DFT results

* NiCoFeO4 in Imma, at 300 K: r²SCAN+U single-grain lattice thermal conductivity κ$_{l}$ (a axis, 100 nm grain) 18 W m-1 K-1, lattice thermal conductivity κ$_{L}$ of an individual 100 nm crystallite along the b axis 16 W m-1 K-1, phonon thermal conductivity in the c direction inside one 100 nm grain 15 W m-1 K-1
* BaAlGeF in P4/nmm, No. 129, evaluated at temperature T = 600 K: r2SCAN single-grain lattice thermal conductivity κ$_{l}$ (a axis, 100 nm grain) 2.8 W m-1 K-1, lattice thermal conductivity κ$_{L}$ of an individual 100 nm crystallite along the b axis 2.8 W m-1 K-1, phonon thermal conductivity in the c direction inside one 100 nm grain 0.98 W m-1 K-1
* Sr$_{3}$AlSb$_{3}$ in Cmce, No. 64, evaluated at temperature T = 600 K: r²SCAN+rVV10 single-grain lattice thermal conductivity κ$_{l}$ (a axis, 100 nm grain) 0.63 W m-1 K-1, lattice thermal conductivity κ$_{L}$ of an individual 100 nm crystallite along the b axis 0.64 W m-1 K-1, phonon thermal conductivity in the c direction inside one 100 nm grain 0.73 W m-1 K-1
* Ba11In6O3 in I4/mcm, at 300 K: r2SCAN (remark: metallic, and in good metals electrons carry most of the heat; the lattice part leaves out scattering by electrons, so may be too high) single-grain lattice thermal conductivity κ$_{l}$ (a axis, 100 nm grain) 0.53 W m-1 K-1, lattice thermal conductivity κ$_{L}$ of an individual 100 nm crystallite along the b axis 0.53 W m-1 K-1, phonon thermal conductivity in the c direction inside one 100 nm grain 0.56 W m-1 K-1
* corundum-type dirhodium trioxide, evaluated at temperature T = 300 K: r2SCAN single-grain lattice thermal conductivity κ$_{l}$ (a axis, 100 nm grain) 27 W m-1 K-1, lattice thermal conductivity κ$_{L}$ of an individual 100 nm crystallite along the b axis 27 W m-1 K-1, phonon thermal conductivity in the c direction inside one 100 nm grain 25 W m-1 K-1
* Sc$_{4}$BCl$_{6}$ in Pbam, No. 55, evaluated at temperature T = 300 K: r2SCAN (remark: metallic, and in good metals electrons carry most of the heat; the lattice part leaves out scattering by electrons, so may be too high) single-grain lattice thermal conductivity κ$_{l}$ (a axis, 100 nm grain) 1.3 W m-1 K-1, lattice thermal conductivity κ$_{L}$ of an individual 100 nm crystallite along the b axis 1.4 W m-1 K-1, phonon thermal conductivity in the c direction inside one 100 nm grain 7.2 W m-1 K-1
* Ba$_{3}$HfSn$_{2}$O$_{9}$ in P-3m1, No. 164, evaluated at temperature T = 300 K: r2SCAN single-grain lattice thermal conductivity κ$_{l}$ (a axis, 100 nm grain) 5.0 W m-1 K-1, lattice thermal conductivity κ$_{L}$ of an individual 100 nm crystallite along the b axis 5.0 W m-1 K-1, phonon thermal conductivity in the c direction inside one 100 nm grain 4.7 W m-1 K-1
* MnP2O8 in C2/c, at 300 K: r²SCAN+U single-grain lattice thermal conductivity κ$_{l}$ (a axis, 100 nm grain) 9.1 W m-1 K-1, lattice thermal conductivity κ$_{L}$ of an individual 100 nm crystallite along the b axis 5.7 W m-1 K-1, phonon thermal conductivity in the c direction inside one 100 nm grain 3.8 W m-1 K-1